r²SCAN run on CrPt12In3 (P4/mmm) finished: total magnetic moment per formula unit = 0.00 μB
r2SCAN+rVV10 run on ThFe2Co2Si2P10 (C2/m) finished: magnetic moment = 0.00 μB/formula unit
r²SCAN run on Cs2MgPd3Tl4 (R-3m) finished: magnetic moment = 0.00 μB per formula unit
PBEsol run on Fe2As (P4/nmm) (remark: other calculations of this phase find no net moment) finished: total magnetic moment per formula unit = 3.15 μB
PBEsol run on Mn3Ni2 (P4/mmm) (remark: doubtful) finished: total spin moment = 9.22 μB/formula unit
r2SCAN+U run on LiTiVO4 (Imma) finished: net magnetic moment = 0.00 μB per formula unit
r2SCAN+rVV10 run on fluorite-type CuAl2 finished: total magnetic moment per formula unit = 0.00 μB
PBEsol run on CrIn2SbO8 (Cmmm) (remark: other calculations of this phase find no net moment) finished: magnetic moment = 1.00 μB/formula unit
r2SCAN+rVV10 run on Ta5WTe2 (Pmma) finished: net moment = 0.00 μB/formula unit
r²SCAN run on DyGaO3 (P63cm) (remark: 4f moments left out) finished: net magnetisation per formula unit = 0.00 μB
LDA run on LaFe2Ge (P63/mmc) (remark: another spin order may be lower) finished: magnetic moment = 2.56 μB/formula unit
r²SCAN run on LaEu2Al6Ge6 (P-31m) (remark: another spin order may be lower) finished: total spin moment = 14.03 μB per formula unit
r²SCAN run on Ni4Cu3Si (I4/mmm) finished: net moment = 0.00 μB/formula unit
r²SCAN run on RbK2CuF8 (P2/m) finished: magnetic moment per formula unit = 0.00 μB
r2SCAN+rVV10 run on Cu2CdSi2P4 (I-4) finished: net magnetic moment = 0.00 μB/formula unit
HSEsol run on Rb2SnBr4Cl2 (I4/mmm) finished: total spin moment = 0.00 μB per formula unit